Simulation summary

Compound  Symmetry  Functional  Result
Pd-Hg compound Pd5Hg  #12  HSE  conventional cell volume 189.1 Å³; number of formula units Z 2
Hf2CSi  #194  GGA-PBEsol  unit-cell volume 121.1 Å³; number of atoms in the cell 8
SnSi2Ge3  C2221  GGA-PBEsol  volume of the conventional unit cell (Z = 4) 564.0 Å³
ScAlPAs  #156  DFT-LDA  unit cell volume 188.7 Å³; number of atoms in the cell 8
TeSe4  #9  r2SCAN+D4  cell volume V (Z = 4) 658.2 Å³; volume per atom 32.91 Å³
palladium telluride (Pd9Te)  #129  r²SCAN  unit cell volume (Z = 2) 312.6 Å³
ZnAlSb2  I-42d  r2SCAN+rVV10  unit-cell volume (16 atoms) 452.5 Å³
rubidium sodium copper bromide (RbNaCuBr4)  #2  r2SCAN+rVV10  unit cell volume (14 atoms) 416.4 Å³